Task: estimate the r2SCAN result for Ba2GaF8 [P-1].
Answer: single-crystal elastic constant C11 75.7 GPa, single-crystal elastic constant C12 41.8 GPa, single-crystal elastic constant C13 43.5 GPa, single-crystal elastic constant C22 83.9 GPa, single-crystal elastic constant C23 42.8 GPa and single-crystal elastic constant C33 67.4 GPa

Task: estimate the r2SCAN result for CrRh6Ir [P4/mmm].
Answer: mean atomic volume 13.7 A^3/atom

Task: estimate the r2SCAN result for Y2NiAu3Ga4 [P-4m2].
Answer: B0 113 GPa

Task: estimate the r2SCAN result for YPd5Sb [P4/mmm].
Answer: computed band gap with SOC 0.00 eV

Task: estimate the r2SCAN result for Nb3MoRu2 [Cmmm].
Answer: real part of the dielectric function at 633 nm 9.9 and ε2 at 633 nm 42

Task: estimate the r2SCAN result for a (130)-oriented beta-molybdenum monoboride surface [Cmcm].
Answer: E_surf 2.77 J/m2

Q: What does r²SCAN+rVV10 give for Tl3SbBr6 [P42/m]?
A: The splitting of the top two valence bands is 0.00 eV.

Q: What does SOGGA give for Mg5ScPd3Zn3 [Imm2]?
A: The ΔEf is -0.41 eV/atom.

Q: What does r²SCAN+rVV10 give for a (010)-oriented Sr2GaAsSe5 surface [Cmc21] (AsSe termination above Se, from the bulk band edges)?
A: The E_vac − E_CBM is 4.47 eV.

Q: What does r2SCAN give for a (001)-oriented TmBi2O4Cl surface [P4/mmm] (a half-occupied layer of Cl termination above Bi) (remark: 4f levels left out)?
A: The mean of the two principal surface stresses (tension positive) is 0.2 N/m.

Task: estimate the r2SCAN result for Ba4MnPa3O12 [Im-3m].
Answer: ε2 at 0.5 eV excluding the intraband (Drude) term 0.00, ε2 at 0.75 eV excluding the intraband (Drude) term 0.02, ε2 at 1 eV excluding the intraband (Drude) term 0.29, ε2 at 1.25 eV excluding the intraband (Drude) term 0.03, ε2 at 1.5 eV excluding the intraband (Drude) term 0.06 and ε2 at 2 eV excluding the intraband (Drude) term 0.10

Q: What does r2SCAN give for Sc14ZrIn [Amm2]?
A: The minimum Sc–In interatomic distance is 3.01 angstrom, the shortest Sc–Sc distance is 3.09 angstrom and the minimum Sc–Zr interatomic distance is 3.15 angstrom.

Q: What does r²SCAN+rVV10 give for K3CuS2 [R-3c]?
A: The mean atomic volume is 29.8 A^3/atom.

Task: estimate the r²SCAN+rVV10 with HSE06 band edges result for cubic YN(100) on top of rock-salt LiI(100).
Answer: valence band offset Ev(film) − Ev(substrate) 2.48 eV and conduction band offset Ec(film) − Ec(substrate) -1.42 eV

Task: estimate the r2SCAN result for Mn8Fe24Si32C [R3] (without spin polarization).
Answer: ΔEf -0.20 eV/atom

Task: estimate the r2SCAN result for BeHgPb2As4 [I-42m].
Answer: ρ 7.239 g/cm³, average nearest-neighbor distance 2.432 angstrom, lattice constant a 6.029 angstrom, c lattice constant 11.66 angstrom and mean bond length between the Pb site and its 4 nearest neighbours 2.726 angstrom

Q: What does r2SCAN give for AgAlSnS4 [Imma]?
A: The B0 is 79 GPa.

Task: estimate the r2SCAN result for HgAs2S4 [P1].
Answer: first-step gravimetric O2 capacity 10.0 %

Task: estimate the r²SCAN+rVV10 result for Vac_Ba⁰ in BaMo3Te3 [P63/m] (Ba-rich).
Answer: defect formation energy 2.50 eV

Task: estimate the r²SCAN+rVV10 result for C14H8N2O4 [Pc].
Answer: hull distance 229 meV atom⁻¹, atomisation energy per atom 5.53 eV/atom and ρ 1.60 g/cm³

Q: What does r2SCAN give for MgNi4Sn [F-43m]?
A: The real part of the dielectric function at 633 nm is -8.8 and the ε2 at 633 nm is 14.

Task: estimate the r2SCAN result for Sc3Co2Pt [P4/mmm].
Answer: ΔEf -0.67 eV/atom

Task: estimate the r2SCAN result for Ta2Mn3Ge [P-3m1].
Answer: largest atomic magnetic moment 0.95 μB, magnetisation μ0M 0.15 T, spin polarization ratio at the Fermi energy (absolute value) 100 % and energy of the lowest non-ferromagnetic order relative to the ferromagnetic state 27 meV per magnetic atom

Task: estimate the r2SCAN result for SrPdPt3B [P6/mmm].
Answer: CIELAB lightness L* 80, a* value -2, CIELAB b* 5 and C*ab 5